Simulation summary

## Y8BiAs3Te4 in R-3m
r²SCAN+rVV10 results
electrons per atom (filled shells, Y 4d): 2.1
electrons per atom (filled shells, Bi 6s): 1.5
band centre from the Fermi level (filled shells, Bi 6s): -11.59 eV
electrons per atom (filled shells, Bi 6p): 3.8
band centre from the Fermi level (filled shells, Bi 6p): -2.94 eV
electrons per atom (filled shells, As 4s): 1.5

## GdHgSbO in P4/nmm
HSE06 hybrid DFT results
calculated band gap: 0.05 eV

## EuAuAl in Pnma
r2SCAN meta-GGA results
states at the Fermi level per eV per atom of its element (Eu 5d): 0.44
states at the Fermi level per eV per atom of its element (Eu 4f): 0.57
states at the Fermi level per eV per atom of its element (Au 5d): 0.059
states at the Fermi level per eV per atom of its element (Al 3p): 0.46

## SrMg2Zn2 in C2/m
DFT-LDA results
calculated band gap: 0.00 eV